According to PBE+D3(BJ), ZnH$_2$O$_2$ in P$\bar{3}$m1 has a conventional cell volume (5 atoms) of 40.73 Å³ and a volume per atom of 8.145 Å³. According to r2SCAN+rVV10, Nb$_2$GaC (niobium gallium carbide) in R$\bar{3}$m has a conventional cell volume (hexagonal axes) of 173.9 Å³ and a number of formula units Z of 3. According to r2SCAN, Ru$_2$RhPt$_4$H in I4/mmm has a conventional cell volume (Z = 2) of 208.6 Å³. At the GFN1-xTB (tight binding) level, hexagonal-diamond germanium in P6$_3$/mmc shows a conventional cell volume (4 atoms) of 97.40 Å³. At the rMS-RPBEl level, Hf2In2C in R-3m shows a conventional cell volume (hexagonal axes) of 290.9 Å³, a number of formula units Z of 3 and a volume per atom of 19.39 Å³. According to r2SCAN, LaTi$_3$NbN$_5$ in Pmm2 has a conventional cell volume (20 atoms) of 227.6 Å³. According to r2SCAN, Zn$_3$Sn$_3$As$_2$P$_4$ in Cm has a conventional cell volume (24 atoms) of 564.0 Å³. At the r2SCAN level, WMoCSi in P3m1 shows a conventional cell volume (4 atoms) of 50.06 Å³. At the MS-B86bl level, RbKSe in P4$_2$/mmc shows a conventional cell volume of 262.5 Å³ and a number of atoms in the cell of 6. At the HSE06 level, cubic antiperovskite lithium oxide chloride shows a conventional cell volume of 56.90 Å³, a number of formula units Z of 1 and a volume per atom of 11.38 Å³. At the r2SCAN level, NaTi$_2$Cd$_2$C in P$\bar{3}$m1 shows a conventional cell volume of 106.6 Å³ and a number of formula units Z of 1. According to PET-OMat-S (machine-learned potential), Ni2TaAl in P4/mmm has a conventional cell volume (Z = 1) of 52.50 Å³. According to PET-OMat-S (machine-learned potential), KTlI$_2$ in R$\bar{3}$m has a conventional cell volume (hexagonal axes) of 551.9 Å³ and a number of atoms in the cell of 12. At the PBEsol level, AgCuSn$_2$ in Pmma shows a conventional cell volume (Z = 2) of 163.3 Å³. At the HSE03+SOC level, Pt$_2$GeSi$_2$ in P6$_3$/mmc shows a conventional cell volume of 163.1 Å³ and a number of atoms in the cell of 10. At the PET-MAD-S 1.6 (machine-learned potential) level, LaPdAuGe$_2$ in P4/nmm shows a conventional cell volume of 200.5 Å³, a number of atoms in the cell of 10 and a volume per atom of 20.05 Å³. According to PET-OMAD-S (machine-learned potential), Al$_6$As in R$\bar{3}$m has a conventional cell volume (hexagonal axes, 42 atoms) of 1049 Å³. According to optB88-vdW, Ge3Sn in P3m1 has a conventional cell volume of 108.9 Å³ and a number of formula units Z of 1. According to r2SCAN+rVV10, K$_2$PtS$_2$ in Immm has a conventional cell volume of 236.2 Å³, a number of atoms in the cell of 10 and a volume per atom of 23.62 Å³. At the PBEsol level, AgNi2Pd2Sn in Imm2 shows a conventional cell volume of 178.0 Å³ and a number of formula units Z of 2. According to PBE, V$_2$MnSi in Fm$\bar{3}$m (remark: doubtful) has a conventional cell volume (16 atoms) of 203.6 Å³. At the PBEsol level, Ti$_2$CuH$_2$ in I4/mmm shows a conventional cell volume of 97.96 Å³ and a number of atoms in the cell of 10. At the r2SCAN level, MoFeGaC in P$\bar{3}$m1 shows a conventional cell volume (8 atoms) of 95.06 Å³. At the PBE level, Y2MgNi2 in Cmmm shows a conventional cell volume (Z = 2) of 210.7 Å³ and a volume per atom of 21.07 Å³. According to r2SCAN, Sr$_2$TiGeO$_6$ in P4/mmm has a conventional cell volume (10 atoms) of 114.8 Å³. According to PET-MAD-S 1.6 (machine-learned potential), BaPdP in P$\bar{6}$m2 has a conventional cell volume (Z = 1) of 72.70 Å³. At the r2SCAN+rVV10 level, Ba$_2$Mg(BO$_3$)$_2$ in R$\bar{3}$m shows a conventional cell volume (hexagonal axes) of 404.6 Å³ and a number of formula units Z of 3. According to r2SCAN, LiBe$_4$P$_3$ in R$\bar{3}$m has a conventional cell volume (hexagonal axes, 24 atoms) of 320.2 Å³. According to PBEsol, simple cubic elemental tin has a conventional cell volume of 27.93 Å³ and a number of atoms in the cell of 1. According to r2SCAN+rVV10, Bi$_{24}$NbAs$_7$S$_{48}$ in P1 has a conventional cell volume of 2053 Å³, a number of atoms in the cell of 80 and a volume per atom of 25.66 Å³. According to vdW-DF2, WTa3Se8 in P-6m2 has a conventional cell volume (Z = 1) of 297.1 Å³. According to PBEsol, BiOF (bismuthyl fluoride) in P6$_3$mc has a conventional cell volume of 83.68 Å³ and a number of atoms in the cell of 6.